First-principles data

At the r2SCAN+rVV10 level, berlinite (aluminium phosphate) (#152) shows a unit-cell volume (Z = 3) of 225.0 Å³.

According to PBEsol, RuPtNi₄Si₆ (#121) has a unit cell volume of 320.4 Å³ and a number of formula units Z of 2.